Computed values

formula & symmetry & method & result \\
\hline
trigonal manganese gallium sulfide (Mn2Ga2S5) & P-3m1 & r²SCAN+rVV10 & mean net atomic charge of Mn from Bader analysis 1.29 e; mean net atomic charge of Ga from Bader analysis 1.30 e; mean net atomic charge of S from Bader analysis -1.04 e \\
orthorhombic potassium thallium silver bromide (K2TlAgBr5) & Cmc21 & r²SCAN+rVV10 & mean net atomic charge of K from Bader analysis 0.85 e; mean net atomic charge of Tl from Bader analysis 0.85 e; mean net atomic charge of Ag from Bader analysis 0.48 e; mean net atomic charge of Br from Bader analysis -0.61 e \\
monoclinic intermetallic La4RuCu & C2/c & DFT-r2SCAN & mean net atomic charge of La from Bader analysis 0.94 e; mean net atomic charge of Ru from Bader analysis -2.03 e; mean net atomic charge of Cu from Bader analysis -1.75 e \\
cubic ruthenium silicide (RuSi64) & P-43m & DFT-r2SCAN & mean net atomic charge of Ru from Bader analysis -0.41 e; mean net atomic charge of Si from Bader analysis 0.01 e \\
monoclinic intermetallic MnAu6Zn2 & C2/c & DFT-r2SCAN & mean net atomic charge of Mn from Bader analysis 1.06 e; mean net atomic charge of Au from Bader analysis -0.40 e; mean net atomic charge of Zn from Bader analysis 0.66 e \\
orthorhombic intermetallic LaYPdAg & Amm2 & DFT-r2SCAN & mean net atomic charge of La from Bader analysis 1.35 e; mean net atomic charge of Y from Bader analysis 1.61 e; mean net atomic charge of Pd from Bader analysis -1.61 e; mean net atomic charge of Ag from Bader analysis -1.35 e \\
cubic Sr4SiP4 & P-43n & r²SCAN+rVV10 & mean net atomic charge of Sr from Bader analysis 1.44 e; mean net atomic charge of Si from Bader analysis 1.79 e; mean net atomic charge of P from Bader analysis -1.88 e \\
tetragonal intermetallic HfZr2Ir & I-42m & DFT-r2SCAN & mean net atomic charge of Hf from Bader analysis 0.83 e; mean net atomic charge of Zr from Bader analysis 0.97 e; mean net atomic charge of Ir from Bader analysis -2.77 e \\
tetragonal Mn2TiO4 (manganese orthotitanate) & P4322 & r²SCAN+U & mean net atomic charge of Mn from Bader analysis 1.52 e; mean net atomic charge of Ti from Bader analysis 2.37 e; mean net atomic charge of O from Bader analysis -1.35 e \\
trigonal cesium thallium zirconium fluoride (CsTlZrF6) & P312 & DFT-r2SCAN & mean net atomic charge of Cs from Bader analysis 0.95 e; mean net atomic charge of Tl from Bader analysis 0.90 e; mean net atomic charge of Zr from Bader analysis 2.86 e; mean net atomic charge of F from Bader analysis -0.79 e \\
AgVO2(SeO3) & Pbcm & DFT-r2SCAN & mean net atomic charge of Ag from Bader analysis 0.71 e; mean net atomic charge of V from Bader analysis 2.33 e; mean net atomic charge of Se from Bader analysis 2.10 e; mean net atomic charge of O from Bader analysis -1.03 e \\
orthorhombic intermetallic Ba3Ca5 & Cmmm & DFT-r2SCAN & mean net atomic charge of Ba from Bader analysis 0.56 e; mean net atomic charge of Ca from Bader analysis -0.33 e \\